First-principles data

r2SCAN predicts that Ba<sub>2</sub>GaO<sub>3</sub>Br (space group P4/nmm) has a cell volume (14 atoms) of 266.1 Å³ and a volume per atom of 19.01 Å³.